With PET-OMAD-S+D3(BJ) (machine-learned potential), we obtain for AuHgS in C2/m, no. 12 (remark: doubtful: it relaxed to a cell whose proportions differ from the given one's by over 8%) a bulk elastic modulus of 40 GPa.
Calculations on Cs3Sr2Br4Cl3 in Imm2 with r2SCAN+rVV10 yield an average Cs Bader charge of 0.88 e, an average Sr Bader charge of 1.58 e, an average Br Bader charge of -0.82 e and an average Cl Bader charge of -0.84 e.
With DFT-r2SCAN, we obtain for Y2Ge2Bi in P4/mbm, no. 127 a computed SOC-corrected band gap of 0.00 eV.
Calculations on an Y vacancy in YTa3O9 in P2_1/m, no. 11 (under the most favorable growth conditions for the defect) with r2SCAN with HSE06 band edges (remark: By its imaginary polar vibration the perfect crystal would distort at 0 K, and these numbers are for the undistorted form) yield a ΔH_f (E_F = E_VBM + E_g/2) of 1.48 eV.
With rev-vdW-DF2, we obtain for NaScAg2Cl6 in R3, no. 146 (-0.75% (0001) biaxial strain) a computed band-gap energy of 2.63 eV.
Calculations on ZrGe4SiN8 in R3m, no. 160 with DFT-r2SCAN yield a density of 5.973 g/cm3, a mean nearest-neighbour distance of 1.893 Å, a length of lattice vector a of 5.906 Å, a cell parameter along the c axis of 14.41 Å and an average Zr-site bond length (6 nearest neighbors) of 2.133 Å.
Calculations on Rb2PuBr6 in P2_1/c, no. 14 with r2SCAN+U yield a centroid of the occupied Br 4p PDOS (E_VBM = 0) of -1.17 eV.
Calculations on Nb-site Ti in barium zinc niobium oxide in P-3m1, no. 164 with r2SCAN with HSE06 band edges yield a (+1/−1) CTL above the VBM of 1.04 eV and a (+1/−1) CTL below the CBM of 3.31 eV.